Calculated properties

r2SCAN meta-GGA predicts that ZrTiFe2 in #123 has a field gradient Vzz (Zr) of 1.85 ×10²¹ V/m², a field gradient's asymmetry (Zr) of 0.00, a quadrupole coupling size (Zr) of 7.85 MHz, a highest NQR line (Zr) of 2.36 MHz, a field gradient Vzz (Ti) of -0.02 ×10²¹ V/m² and a field gradient Vzz (Fe) of 0.59 ×10²¹ V/m².
r2SCAN meta-GGA predicts that ZrTaMnFe in #216 has a volume of 15 Å³/atom.
GGA-PBEsol predicts that Li_Zn in HfPdZn4 in #191 (substitution level 1/24) has a density of states within about 0.4 eV of the Fermi level of 0.349 states/eV per atom.
GGA-PBEsol gives Ca2LaYAl4Si4 in #12 an energy of formation of -0.5 eV/atom.
PET-OMAD-S+D3(BJ) (machine-learned potential) predicts that a sheet of ScSe2 in P-1 (2 layers) has a cleavage energy of 0.7 J/m2.
r2SCAN meta-GGA gives Mn2VS4 in #2 a bulk modulus of 67 GPa.
r2SCAN meta-GGA predicts that MnFeIrSi in #216 has a largest spin moment within a sphere of 3.34 μB.
HSE06 hybrid DFT predicts that Cd3ZnS3Te in Pm has a volume of 26 Å³/atom.
r²SCAN+rVV10 with HSE06 band edges gives I4_1/amd TiO2 (112) with a Cmcm ZrGe2 (010) overlayer (remark: this method failed a lab check: a barrier's change between two metals on one substrate) an electron barrier of 0.20 eV and a hole barrier of 3.40 eV.
r²SCAN with HSE06 band edges predicts that V_O in LaAuO in #129 (at the chemical potential limit most favorable to the defect) (remark: The perfect crystal gains by a distortion that a defect or a carrier set off in another calculation, so it is probably unstable at 0 K, and these numbers are for the undistorted form; Its formation energy is below zero at every Fermi level, so either the crystal takes up this defect in bulk, or a competing phase that would limit it isn't listed) has a formation energy with Fermi level at valence band top (charge +2) of -0.85 eV, a formation energy with Fermi level at valence band top (charge +1) of -0.51 eV and a formation energy with Fermi level at valence band top (charge 0) of -0.14 eV.
r2SCAN meta-GGA predicts that TaV4Al3 in #47 has a plasma frequency of 2.16 eV, a rms Fermi velocity of 2.24 ×10⁵ m/s, a resistivity times mean free path of 25.4 ×10⁻¹⁶ Ω m², a lowest plasma frequency of 0.85 eV, a highest plasma frequency of 2.74 eV and a resistivity times mean free path along best axis of 16.0 ×10⁻¹⁶ Ω m².
r2SCAN meta-GGA gives Hf6NbSn2 in P-62m an absorption of a small sphere in water (400 to 700 nm) of 14 μm²/μm³ and an absorption of a small sphere in water (700 to 1350 nm) of 4.3 μm²/μm³.
r2SCAN meta-GGA predicts that Ni4PdPt in Pmmm has a nearest neighbours (Ni–Ni) of 2.53 Å, a nearest neighbours (Ni–Pd) of 2.56 Å and a nearest neighbours (Ni–Pt) of 2.56 Å.
r²SCAN with HSE06 band edges predicts that interstitial Bi in YBiO3 in Pnma (in the growth that favours it most) (remark: further charges may be stable) has a formation energy with Fermi level at valence band top (charge +5) of -0.28 eV, a formation energy with Fermi level at valence band top (charge +4) of 0.06 eV, a formation energy with Fermi level at valence band top (charge +3) of 0.37 eV, a formation energy with Fermi level at valence band top (charge +2) of 2.30 eV, a formation energy with Fermi level at valence band top (charge +1) of 3.83 eV and a formation energy with Fermi level at valence band top (charge 0) of 6.42 eV.
HSE06 hybrid DFT gives Ca2La4Hf2ON in I4/mmm a lowest optical phonon at the zone centre (negative if imaginary) of -27.20 cm⁻¹.
r2SCAN meta-GGA gives CsLiCu2I4 in #23 a r2SCAN gap without the coupling of 2.87 eV.
MS-B86bl gives P_O (site 2 of 2) in behoite (BeH2O2) (substitution level 1/16) a net spin moment of the cell of 1 μB.
r2SCAN meta-GGA gives BaMgGa3 in #63 a mean Bader charge (Ba) of 1.20 e, a mean Bader charge (Mg) of 1.40 e and a mean Bader charge (Ga) of -0.86 e.
r2SCAN meta-GGA gives SrIn2O4 in #62 (+2.4% strain along [001], no Poisson relaxation) a lowest optical phonon at the zone centre (negative if imaginary) of 67.29 cm⁻¹, a mean electronic relative permittivity of 4.224 and a long-wavelength refractive index (mean over directions) of 2.055.
r2SCAN meta-GGA predicts that KSr2GaO4 in #63 has an electron density of states mass of 0.44 m_e, an effective density of conduction states at 300 K of 7.2e+18 per cm³, a distance to the next conduction band of 0.80 eV, a hole mass of 5.4 m_e, a hole density of states mass of 8.4 m_e and an effective density of valence states at 300 K of 6.2e+20 per cm³.
r2SCAN meta-GGA predicts that Gd3RhAl3Ge2 in #189 has a resistivity times mean free path along worst axis of 39.8 ×10⁻¹⁶ Ω m² and a spin polarisation of current of 52 %.
r2SCAN meta-GGA predicts that Ag5In2O6 in #162 has a shear modulus of 20.3 GPa, a Young's modulus of 57.9 GPa, a Poisson ratio of 0.42, a density of 7.82 g/cm³, a hydrostatic bulk modulus of 124 GPa and a universal anisotropy index of 3.2.
HSE06 hybrid DFT predicts that Al_i in GaAl3N4 in #215 has a transition level above valence band (+3/+2) of 3.50 eV, a transition level below conduction band (+3/+2) of 1.13 eV, a transition level above valence band (0/-1) of 4.30 eV and a transition level below conduction band (0/-1) of 0.33 eV.
r2SCAN meta-GGA predicts that Sn2TaNbSe4 in #187 has a states at the Fermi level per eV per atom of its element (Sn 5s) of 0.085, a states at the Fermi level per eV per atom of its element (Sn 5p) of 0.27, a states at the Fermi level per eV per atom of its element (Ta 5d) of 0.92, a states at the Fermi level per eV per atom of its element (Nb 4d) of 0.35 and a states at the Fermi level per eV per atom of its element (Se 4p) of 0.087.
r²SCAN with HSE06 band edges gives Zr on La's site in Sr2LaGaO5 in Fmmm a unpaired electrons (charge +1) of 0.00, a unpaired electrons (charge 0) of 1 and a unpaired electrons (charge -1) of 0.00.
r2SCAN meta-GGA gives a neutral Zr vacancy in Heusler Co2ZrSn in Fm-3m (Zr-rich) (remark: ends as Co on Zr's site beside a vacancy of Co) a unrelaxed formation energy of 4.81 eV and a change of net moment of 2.3 μB.
r2SCAN meta-GGA predicts that Sc2GaS4 in #227 has a states at the Fermi level of 0.27 per eV per atom.
r2SCAN meta-GGA predicts that BiNbO4 in #15 has an energy of formation of -2.3 eV/atom.
r²SCAN+U predicts that CaLaV2O6 in #6 has a mean electron mass of 1.60 m_e.
DD-RSH-CAM predicts that F_O in C-type Y2O3 (remark: further charges may be stable) has an emission width at 300 K (hole capture at charge 0) of 0.68 eV.
r2SCAN meta-GGA gives the 193Ir Mössbauer spectrum of Hf2IrPd in Fm-3m an isomer shift against Ir metal (Ir) of 2.09 mm/s and a quadrupole splitting (Ir) of 0.00 mm/s.
r2SCAN meta-GGA predicts that CoSbS in Pbca has a field gradient Vzz (Co) of -2.74 ×10²¹ V/m², a field gradient's asymmetry (Co) of 0.56, a quadrupole coupling size (Co) of 27.9 MHz, a highest NQR line (Co) of 5.77 MHz, a field gradient Vzz (Sb) of 37.1 ×10²¹ V/m² and a field gradient's asymmetry (Sb) of 0.16.